Calculated properties

HfPd5 (#65); GGA-PBEsol; atomic volume 15.2 Å^3/atom